r²SCAN+rVV10 run on Cs4K2BiAs (P-6m2) finished: ab-plane effective electron mass = 0.19 m_0, me* along c = 0.18 m_0
r²SCAN+rVV10 run on Tl2PdBr3Cl (Amm2) finished: effective electron mass in the b direction = 0.50 m_0, me* along c = 0.57 m_0, electron mass parallel to the a-axis = 3.2 m_0
r2SCAN meta-GGA run on SnSiF6 (C2/c) finished: electron mass parallel to the a-axis = 0.64 m_0, me* (⊥ ab) = 1.0 m_0, effective electron mass in the b direction = 1.1 m_0
r²SCAN+rVV10 run on Na2Tb2ZrSe6 (sodium terbium zirconium selenide) (C2/m) finished: effective electron mass in the b direction = 0.51 m_0, electron effective mass at 4° from the a axis = 0.55 m_0, electron effective mass along a direction 4° from the reciprocal axis c* = 1.0 m_0